DFT results

| Compound | Symmetry | Theory | Remark | Result |
|---|---|---|---|---|
| trigonal Ag<sub>3</sub>In<sub>2</sub> | P-3m1, no. 164 | SevenNet-0 (machine-learned potential) | - | unit cell volume (5 atoms) 111.4 Å³ |
| tetragonal BaIrAgIn<sub>2</sub> | I4mm, no. 107 | SevenNet-0 (machine-learned potential) | doubtful: it relaxed to a cell whose proportions differ from the given one's by over 8% | unit cell volume (Z = 2) 269.6 Å³ |
| monoclinic In<sub>6</sub>PAs<sub>3</sub>Sb<sub>2</sub> | Cm, no. 8 | r2SCAN+D3(BJ)-ATM | - | unit cell volume 595.0 Å³; number of atoms in the cell 24; volume per atom 24.79 Å³ |
| 1T-TiTe2 | P-3m1 | DFT (PBE) | - | unit cell volume (Z = 1) 83.21 Å³ |
| orthorhombic BaMnF<sub>4</sub> (barium manganese fluoride) | Cmc2<sub>1</sub>, no. 36 | DFT (PBE) | - | unit cell volume (24 atoms) 397.7 Å³; volume per atom 16.57 Å³ |
| tetragonal NaPdH | P4/mmm, no. 123 | DFT (r2SCAN) | - | unit cell volume 41.28 Å³; number of atoms in the cell 3; volume per atom 13.76 Å³ |
| hexagonal Li<sub>5</sub>Ni | P-62m, no. 189 | hybrid DFT (HSE06) | - | unit cell volume (6 atoms) 93.37 Å³ |
| monoclinic FeLa<sub>2</sub>TiO<sub>6</sub> | P2<sub>1</sub>/c, no. 14 | hybrid DFT (HSE06) | - | unit cell volume (Z = 2) 248.6 Å³ |
| Ag4TeS7 | P1 | DFT (r2SCAN) | - | unit cell volume 272.3 Å³; number of formula units Z 1 |
| trigonal Ga<sub>2</sub>PAs | P3m1, no. 156 | GFN1-xTB (tight binding) | - | unit cell volume 92.69 Å³; number of formula units Z 1 |
| HfPd3 | Pm-3m | DFT (r2SCAN) | - | unit cell volume (4 atoms) 63.10 Å³ |
| Ga4Al2PSb2As3 | P1 | DFT (PBEsol) | - | unit cell volume 289.5 Å³; number of atoms in the cell 12 |
| Cs5Co2O7 | Cmcm | r2SCAN+U | - | unit cell volume (Z = 4) 1309 Å³ |
| La3SbBi2 | Immm | DFT (r2SCAN) | - | unit cell volume 436.8 Å³; number of formula units Z 2 |
| VWGeSi3 | P4mm | DFT (PBEsol) | - | unit cell volume (Z = 1) 80.06 Å³ |
| tetragonal Hf<sub>3</sub>ScP<sub>2</sub> | P-4m2, no. 115 | DFT (PBEsol) | - | unit cell volume (6 atoms) 102.8 Å³; volume per atom 17.14 Å³ |
| rhombohedral MgPd<sub>4</sub>O<sub>8</sub> | R-3m, no. 166 | DFT (PBEsol) | - | unit cell volume (hexagonal axes) 483.2 Å³; number of formula units Z 3 |
| B7O9F3 | C2 | DFT (PBE) | - | unit cell volume (38 atoms) 1066 Å³ |
| tetragonal Ge (germanium) | I4<sub>1</sub>/a, no. 88 | DFT (r2SCAN) | - | unit cell volume 333.0 Å³; number of atoms in the cell 16; volume per atom 20.81 Å³ |
| Zn2SSe | P3m1 | PET-OMat-S (machine-learned potential) | - | unit cell volume 350.3 Å³; number of formula units Z 4 |
| ZrSi | Cmcm | DFT (PBEsol) | - | unit cell volume 160.6 Å³; number of formula units Z 4 |
| monoclinic Ni<sub>2</sub>Pd<sub>4</sub>GaSi<sub>5</sub> | P2<sub>1</sub>, no. 4 | DFT (r2SCAN) | - | unit cell volume (Z = 2) 333.6 Å³ |
| cubic SiF<sub>4</sub> (silicon tetrafluoride) | I-43m, no. 217 | rev-vdW-DF2 | - | unit cell volume 160.6 Å³; number of formula units Z 2 |
| monoclinic Au<sub>3</sub>In<sub>2</sub>Sn | C2/m, no. 12 | DFT (PBE) | doubtful: it relaxed to a cell whose proportions differ from the given one's by over 8% | unit cell volume 265.1 Å³; number of formula units Z 2 |